{"formula": "orthorhombic BiSbO3", "sg": "Pna21", "xc": "DFT-r2SCAN", "atomic volume [Å3/atom]": 17.7}
{"formula": "monoclinic Nb4CoPt3Al4", "sg": "Pm", "case": "-0.8% strain applied along the [010] axis", "xc": "DFT-PBEsol", "atomic volume [Å3/atom]": 15.2}
{"formula": "Sc4TiO4Se4", "sg": "C2/m", "xc": "DFT-r2SCAN", "atomic volume [Å3/atom]": 16.5}
{"formula": "tetragonal K4AgBr5", "sg": "I4", "xc": "r2SCAN+rVV10", "atomic volume [Å3/atom]": 32.4}
{"formula": "orthorhombic MgIr2Sn2", "sg": "Pmmn", "xc": "DFT-PBEsol", "atomic volume [Å3/atom]": 18.6}
{"formula": "tetragonal Ta5Zn3", "sg": "I4/mcm", "xc": "DFT-PBEsol", "atomic volume [Å3/atom]": 16.1}
{"formula": "trigonal TlCeMo2O8", "sg": "P-3m1", "xc": "r2SCAN+U", "atomic volume [Å3/atom]": 20.6}
{"formula": "Ta3HfC4", "sg": "Pmmm", "xc": "WC", "atomic volume [Å3/atom]": 11.3}